Simulation summary

crystal & symmetry & system & functional & remark & result & experiment \\
\hline
rhombohedral K1 Li6 O6 Rh1 & R-3m & - & r2SCAN meta-GGA & - & K 3p orbital occupancy per atom 5.9; band center ε_3p − EF of occupied K states -13.62 eV; Rh 4d orbital occupancy per atom 6.7; band center ε_4d − EF of occupied Rh states -4.28 eV; O 2p orbital occupancy per atom 5.2; band center ε_2p − EF of occupied O states -2.72 eV & - \\
orthorhombic Co2 Rh1 S4 & Imma & - & r2SCAN meta-GGA & - & maximum integrated spin magnetization within an atomic sphere 2.07 Bohr magnetons & - \\
monoclinic Mo1 O4 Zn1 & P2/c & biaxial ε∥ = -1.5%, (100) plane & r2SCAN meta-GGA & - & lowest optical-branch frequency at the BZ center (negative for an imaginary mode) 97.75 cm-1 & - \\
orthorhombic Ag1 F4 Li1 Zn1 & Imma & - & r2SCAN meta-GGA & - & electron effective mass m* 0.59 m0 & - \\
monoclinic C10H18MnN2O8 & P21/c & - & r2SCAN+rVV10 & without LO-TO splitting & highest optical phonon frequency at Γ 3310 cm-1 & - \\
Cs2CrCl4 & Cmce & - & r2SCAN+U+rVV10 & - & Curie temperature TC 115 K; mean-field critical temperature 273 K; Curie-Weiss temperature θCW 273 K; magnon bandwidth 71 meV & Cs2CrCl4 (K2NiF4 type, I4/mmm): Curie temperature 58 K (approximate) \\
orthorhombic Mn1 O6 Sb1 V1 & Pbcn & - & r2SCAN+U & - & depth of the opposite-spin VBM below the overall VBM 1.69 eV; conduction band edge splitting ΔEc between spin channels 0.45 eV & - \\
monoclinic B2 Ba1 Se4 & Cc & La-on-Ba substitution, Δμ at the growth limit of lowest defect ΔHf & r2SCAN+rVV10 with HSE06 band edges & further charges may be stable & defect formation enthalpy with the Fermi energy at midgap 1.46 eV & - \\
tetragonal Cd1 Cl4 Sr1 & I41/a & - & r2SCAN+rVV10 & - & atomic volume 26.7 Å^3/atom & - \\
EuC2 & C2/c & - & r2SCAN meta-GGA & - & maximum integrated spin magnetization within an atomic sphere 6.58 Bohr magnetons & - \\
tetragonal Cl2 Co2 O4 Sr3 & I4/mmm & - & r2SCAN+U & - & E_above_hull 26 meV atom⁻¹; crystallographic density Dx 4.75 g/cm3 & - \\
triclinic F6 H1 K1 Rh1 & P1 & - & r2SCAN meta-GGA & - & E_above_hull 29 meV atom⁻¹; cohesive energy Ec 3.59 eV/atom; crystallographic density Dx 3.50 g/cm3 & - \\
La2Pt4Zn5 & Fmmm & - & r2SCAN meta-GGA & - & La 5d orbital occupancy per atom 2.4; band center ε_5d − EF of occupied La states -2.66 eV; La 4f orbital occupancy per atom 0.2; band center ε_4f − EF of occupied La states -2.30 eV; Pt 5d orbital occupancy per atom 9.2; band center ε_5d − EF of occupied Pt states -3.20 eV & - \\
BaAu4Ga2Al & R-3m & - & r2SCAN meta-GGA & - & principal component of the electric field gradient at the barium site -4.65 ×10²¹ V/m²; Ba-site field-gradient asymmetry parameter 0.00; Ba quadrupolar coupling constant CQ (absolute value) 26.5 MHz; frequency of the uppermost Ba NQR line 13.3 MHz; principal component of the electric field gradient at the gallium site 7.35 ×10²¹ V/m²; Ga-site field-gradient asymmetry parameter 0.00 & - \\
trigonal Cl6 Sn1 Zr1 & P-31c & - & r2SCAN+rVV10 & - & principal component of the electric field gradient at the chlorine site -6.33 ×10²¹ V/m²; Cl-site field-gradient asymmetry parameter 0.53; Cl quadrupolar coupling constant CQ (absolute value) 12.5 MHz; frequency of the uppermost Cl NQR line 6.54 MHz & - \\
monoclinic Ag1 F4 Ni1 & P21/c & - & r2SCAN+U & - & elastic constant C46 -24.1 GPa & - \\
orthorhombic La1 Pt4 Rh1 & Cmmm & - & r2SCAN meta-GGA & - & interband ε2 at 0.5 eV 95; interband ε2 at 0.75 eV 56; interband ε2 at 1 eV 55; interband ε2 at 1.25 eV 41; interband ε2 at 1.5 eV 32; interband ε2 at 2 eV 23 & - \\
CaRhFeGe2 & I-4m2 & - & PET-OMat-S (machine-learned potential) & - & atomic volume 17.5 Å^3/atom & - \\
tetragonal Ca2 In1 Ir4 Si3 & P-4m2 & - & r2SCAN meta-GGA & - & crystallographic density Dx 9.824 g/cm3; average nearest-neighbor distance ⟨dNN⟩ 2.572 angstrom; a 4.163 angstrom; lattice constant c 10.22 angstrom; ⟨dNN⟩ (In site, 4-fold coordination) 2.580 angstrom & - \\
monoclinic Be3 Pb1 S1 Se2 Te1 & Cm & - & r2SCAN meta-GGA & - & calculated lowest direct bandgap 2.319 eV & - \\
tetragonal Al4 Co1 Si2 Y2 & I4/mmm & - & r2SCAN meta-GGA & - & 400–700 nm absorption cross section per volume of a sphere in water in the small-particle limit 11 μm²/μm³; 700–1350 nm absorption cross section per volume of a sphere in water in the small-particle limit 5.5 μm²/μm³ & - \\
monoclinic Se2 Ta1 & Pm & - & r2SCAN+rVV10 & - & NN Ta–Se separation 2.59 angstrom & - \\
tetragonal Ge1 Hg1 Se4 Tl2 & I-42m & - & r2SCAN+rVV10 & - & principal component of the electric field gradient at the thallium site -9.10 ×10²¹ V/m²; principal component of the electric field gradient at the germanium site -0.53 ×10²¹ V/m²; Ge-site field-gradient asymmetry parameter 0.00; Ge quadrupolar coupling constant CQ (absolute value) 2.51 MHz; frequency of the uppermost Ge NQR line 0.419 MHz & - \\
tetragonal ordered Ga0.2Al0.8N & I4/m & uniaxial [100] strain of -3% & mBJ & - & electron effective mass m* 0.42 m0 & - \\